First-principles data

With AFQMC, we obtain for rhombohedral MgCdSeTe (R3m) a cohesive energy of 2.877 eV/atom. Calculations on moissanite-6H (silicon carbide) with r2SCAN meta-GGA yield a cohesive energy of 6.44 eV/atom and a density of 3.22 g/cm³. When it is measured, the cohesive energy is 6.34 eV per atom (6H) and the density is 3.22 g/cm³ (6H, ceramic, hot pressed, 92% 6H with minor other polytypes, minimal porosity). Calculations on monoclinic K3ScNp2Te6 (C2/m) with r2SCAN+rVV10 yield a cohesive energy of 4.09 eV/atom, a density of 5.50 g/cm³ and a formation energy with spin-orbit coupling of -1.400 eV/atom. Calculations on cubic YbPt3 (Pm-3m) with r2SCAN meta-GGA yield a cohesive energy of 5.64 eV/atom, a density of 18.69 g/cm³ and a formation energy with spin-orbit coupling of -0.869 eV/atom. Calculations on orthorhombic Ba2Sr3Ca9 (Immm) with r2SCAN meta-GGA yield a cohesive energy of 1.91 eV/atom and a density of 2.10 g/cm³. Calculations on tetragonal CeLuCu2O2Te2 (P4mm) with r2SCAN meta-GGA yield a cohesive energy of 5.24 eV/atom, a density of 7.98 g/cm³ and a formation energy with spin-orbit coupling of -1.945 eV/atom. With r2SCAN meta-GGA, we obtain for Ce5Ga3 (I4/mcm) a cohesive energy of 4.00 eV/atom and a density of 7.15 g/cm³.